First-principles data

According to r2SCAN+rVV10, half-Heusler ThRhSb has a nearest neighbours (Rh–Sb) of 2.89 Å and a nearest neighbours (Th–Rh) of 2.89 Å.
According to r2SCAN, In2 Rh3 Sn2 [R3̄m, rhombohedral] has a nearest neighbours (Rh–Sn) of 2.67 Å and a nearest neighbours (Rh–In) of 2.78 Å.
According to r2SCAN, Ag2 Mg1 [Cmcm, orthorhombic] has a nearest neighbours (Mg–Ag) of 2.84 Å.
At the r2SCAN+rVV10 level, Ag1 Ba2 Pd3 Sb4 [P4̄m2, tetragonal] shows a nearest neighbours (Pd–Sb) of 2.70 Å, a nearest neighbours (Ag–Sb) of 2.78 Å and a nearest neighbours (Ba–Pd) of 3.58 Å.
According to r2SCAN+rVV10, C₄H₄CdCl₂N₆ [C2/c, monoclinic] has a nearest neighbours (C–H) of 1.08 Å, a nearest neighbours (C–N) of 1.30 Å, a nearest neighbours (Cd–N) of 2.36 Å and a nearest neighbours (Cd–Cl) of 2.58 Å.
At the r2SCAN level, C2 Co1 Mn1 Sc1 [I4̄m2, tetragonal] shows a nearest neighbours (Co–C) of 1.91 Å, a nearest neighbours (Mn–C) of 1.91 Å and a nearest neighbours (Sc–C) of 2.76 Å.
According to r2SCAN, Fr3 H6 Mn1 [Fm3̄m, cubic] has a nearest neighbours (Mn–H) of 1.76 Å and a nearest neighbours (Fr–H) of 2.97 Å.
At the r2SCAN level, BaMg2PtAu [I4mm] shows a nearest neighbours (Mg–Pt) of 2.69 Å, a nearest neighbours (Mg–Au) of 2.80 Å and a nearest neighbours (Ba–Pt) of 3.43 Å.
According to r2SCAN+rVV10, S1 Si2 Te3 Y6 [C2/m, monoclinic] has a nearest neighbours (Y–Si) of 2.79 Å, a nearest neighbours (Y–S) of 2.85 Å and a nearest neighbours (Y–Te) of 3.11 Å.
According to r2SCAN+rVV10, Au2 Si1 Te4 Zn1 [I4̄2m, tetragonal] has a nearest neighbours (Si–Te) of 2.56 Å, a nearest neighbours (Zn–Te) of 2.68 Å and a nearest neighbours (Au–Te) of 2.70 Å.
According to r2SCAN+U, Mn1 O6 Sn1 Te1 [P321, trigonal] has a nearest neighbours (Te–O) of 1.92 Å, a nearest neighbours (Sn–O) of 2.05 Å and a nearest neighbours (Mn–O) of 2.12 Å.
According to r2SCAN, Co4 Ge2 Sc1 Sn4 [I4̄2m, tetragonal] has a nearest neighbours (Co–Ge) of 2.38 Å, a nearest neighbours (Co–Sn) of 2.47 Å and a nearest neighbours (Sc–Co) of 2.87 Å.